First-principles data

The (11-24) surface plane of barium rhenium hydride (BaReH9) in P63/mmc (terminated by a half-occupied layer of H over H, a half-occupied layer of H, a half-occupied layer of H and BaReH) was studied in r²SCAN, where its direction-averaged surface stress (tensile positive) equals 0.4 N/m.

Within HSE06 + SOC, holes in InOBr in Pmmn is found to have a maximum S²σ/τ at 300 K for abs(S) ≥ 100 μV/K of 17 ×10¹⁰ W/(m K² s).